crystal	space group	method	result
monoclinic Pb2Cs2SeS2	C2/m	r²SCAN+rVV10	conventional cell volume 487.8 Å³; number of atoms in the cell 14
trigonal GeBiTe3	P-31m	r²SCAN+D3(BJ)-ATM	conventional cell volume 344.4 Å³; number of formula units Z 2; volume per atom 34.44 Å³
Cu4CrSe5	P4/mmm	r²SCAN+rVV10	conventional cell volume (Z = 1) 179.3 Å³
monoclinic Al5AgTi2	P2	EAM (force field)	conventional cell volume 138.1 Å³; number of formula units Z 1
orthorhombic Pb4SrSeS4	Imm2	hybrid DFT (HSE06)	conventional cell volume 546.8 Å³; number of atoms in the cell 20
rhombohedral Co2BiCsCl8	R-3	r²SCAN+U+rVV10	conventional cell volume (hexagonal axes) 992.2 Å³; number of atoms in the cell 36
In2B3N5	R3m	DFT (PBEsol)	conventional cell volume (hexagonal axes) 280.2 Å³; number of atoms in the cell 30; volume per atom 9.341 Å³
Li2BaCdSb2	C2/m	hybrid DFT (HSE06)	conventional cell volume 311.4 Å³; number of atoms in the cell 12; volume per atom 25.95 Å³
Hf6C3O2	C2/m	MACE-MPA-0 (machine-learned potential)	conventional cell volume (Z = 2) 290.2 Å³
α-cristobalite silicon(IV) oxide	-	SevenNet-0+D3(BJ) (machine-learned potential)	conventional cell volume (12 atoms) 166.3 Å³
monoclinic AuFe8	C2/m	MACE-MPA-0 (machine-learned potential)	conventional cell volume 228.5 Å³; number of formula units Z 2
hexagonal LaHSe	P6_3/mmc	HSEsol	conventional cell volume 114.2 Å³; number of formula units Z 2; volume per atom 19.03 Å³
Al2CF2	R-3m	rev-vdW-DF2	conventional cell volume (hexagonal axes, 15 atoms) 160.3 Å³; volume per atom 10.68 Å³
tetragonal perovskite cesium lead iodide dibromide	P4/mbm	r²SCAN+rVV10	conventional cell volume (Z = 2) 415.5 Å³
trigonal SnZrHfSe6	P3m1	PET-OMat-S+D3(BJ) (machine-learned potential)	conventional cell volume 223.7 Å³; number of atoms in the cell 9; volume per atom 24.85 Å³
AgCNS	C2/c	DFT (LDA)	conventional cell volume (Z = 8) 518.4 Å³